Simulation summary

Task: estimate the DFT-r2SCAN result for La$_6$O$_{12}$U (R$\bar{3}$).
Answer: unit-cell volume (hexagonal axes) 950.2 Å³ and number of formula units Z 3

Task: estimate the r2SCAN+U+rVV10 result for NaMnCrBr6 (P312).
Answer: unit-cell volume (Z = 1) 230.9 Å³

Task: estimate the optPBE-vdW result for AgGeLiO$_3$ (P2$_1$2$_1$2$_1$).
Answer: unit-cell volume 310.5 Å³ and number of formula units Z 4

Task: estimate the r2SCAN+U result for AlIn$_2$O$_6$V (R3).
Answer: unit-cell volume (hexagonal axes, 30 atoms) 322.8 Å³ and volume per atom 10.76 Å³

Q: What does DFT-r2SCAN give for GeOPr (R$\bar{3}$m)?
A: The unit-cell volume (hexagonal axes) is 356.4 Å³, the number of atoms in the cell is 18 and the volume per atom is 19.80 Å³.

Q: What does r2SCAN+SOC give for AgAuScY (P4mm)?
A: The unit-cell volume (Z = 1) is 85.49 Å³.

Q: What does HSEsol give for In$_2$KNaSi$_2$ (P4mm)?
A: The unit-cell volume is 155.7 Å³ and the number of formula units Z is 1.

Task: estimate the DFT-PBEsol result for Cu$_2$SiTe$_4$Zn (Fmm2).
Answer: unit-cell volume 833.3 Å³ and number of formula units Z 4

Q: What does MACE-MPA-0 (machine-learned potential) give for Pd2Cu2Sn (I4mm)?
A: The unit-cell volume is 154.4 Å³ and the number of atoms in the cell is 10.

Task: estimate the HSE12s result for GeNi$_3$Pd$_3$Si$_5$ (P4mm).
Answer: unit-cell volume 154.7 Å³ and number of formula units Z 1

Task: estimate the DFT-r2SCAN result for CrNi$_3$P$_3$Pd$_2$ (Amm2).
Answer: unit-cell volume 218.9 Å³ and number of atoms in the cell 18

Task: estimate the DFT-PBEsol result for Ti2Ni2AlSb (R3m).
Answer: unit-cell volume (hexagonal axes, Z = 3) 287.2 Å³

Task: estimate the optB88-vdW result for ScInAl2N4 (C2/m).
Answer: unit-cell volume 164.6 Å³, number of atoms in the cell 16 and volume per atom 10.28 Å³

Q: What does DFT-r2SCAN give for CuS$_3$V (Pnma)?
A: The unit-cell volume (Z = 4) is 360.8 Å³.

Q: What does MACE-MPA-0 (machine-learned potential) give for CuPt$_4$Ta$_2$Ti$_3$ (P4mm)?
A: The unit-cell volume is 156.4 Å³ and the number of formula units Z is 1.

Task: estimate the DFT-PBE result for BaPt$_3$Th$_2$ (Cmcm).
Answer: unit-cell volume (Z = 4) 646.6 Å³

Q: What does optB86b-vdW give for Ag$_2$Ti (P$\bar{3}$m1)?
A: The unit-cell volume is 50.85 Å³ and the number of atoms in the cell is 3.

Q: What does rVV10 give for SnGeF4 (P21)?
A: The unit-cell volume is 197.5 Å³, the number of formula units Z is 2 and the volume per atom is 16.46 Å³.

Q: What does r2SCAN+rVV10 give for Rb3Ca2Br7 (I4/mmm)?
A: The unit-cell volume is 884.9 Å³ and the number of atoms in the cell is 24.

Task: estimate the DFT-r2SCAN result for Fe$_3$NiPdPt (P4mm) (remark: not the ground state).
Answer: unit-cell volume (Z = 1) 79.28 Å³ and volume per atom 13.21 Å³

Task: estimate the DFT-PBE result for CoSi (Fm$\bar{3}$m).
Answer: unit-cell volume (8 atoms) 102.1 Å³

Q: What does DFT-PBEsol give for spinel ZnGa2O4 (Fd-3m)?
A: The unit-cell volume (Z = 8) is 580.0 Å³.

Q: What does MACE-MPA-0 (machine-learned potential) give for Bi$_2$CaO$_6$ (Pmn2$_1$)?
A: The unit-cell volume is 272.3 Å³ and the number of atoms in the cell is 18.

Q: What does DFT-r2SCAN give for Ge$_4$Hf$_2$NbTa (Pmmm)?
A: The unit-cell volume is 141.3 Å³ and the number of atoms in the cell is 8.